formula & space group & system & theory & volume [Å³/atom] \\
\hline
monoclinic Zn$_{4}$Cd$_{2}$STe$_{2}$Se$_{3}$ & Cm & - & Stillinger-Weber (force field) & 25.8 \\
tetragonal Mn$_{2}$Ag$_{5}$Sb & I4mm & - & DFT (PBEsol) & 17.1 \\
Ti10B5CSi4 & Pm & +0.5% uniaxial strain along [100] & DFT (PBEsol) & 13.0 \\
monoclinic PtAgSe$_{2}$ & C2/m & - & r2SCAN+rVV10 & 20.2 \\